Simulation summary

1. Ba2Ge3InPd4 in P-4m2: DFT (r2SCAN) Re(ε) at 633 nm -9.9, imaginary permittivity ε″ at 633 nm 14
2. SbZr in P63/mmc: r2SCAN+rVV10 Re(ε) at 633 nm 1.9, imaginary permittivity ε″ at 633 nm 14
3. Ni3Y2 in Fdd2: DFT (r2SCAN) Re(ε) at 633 nm -4.0, imaginary permittivity ε″ at 633 nm 22
4. Mg2PPd8 in P4/mmm: DFT (r2SCAN) Re(ε) at 633 nm -7.0, imaginary permittivity ε″ at 633 nm 23
5. ScMnCu4 in F-43m: DFT (r2SCAN) Re(ε) at 633 nm -5.0, imaginary permittivity ε″ at 633 nm 18
6. Cu2IrZr in I4/mmm: DFT (r2SCAN) Re(ε) at 633 nm 21, imaginary permittivity ε″ at 633 nm 19
7. GaIn2Sn2Zn in Ibam: DFT (r2SCAN) Re(ε) at 633 nm -35, imaginary permittivity ε″ at 633 nm 41
8. Ni2SiZr in Cmcm: DFT (r2SCAN) Re(ε) at 633 nm -0.34, imaginary permittivity ε″ at 633 nm 24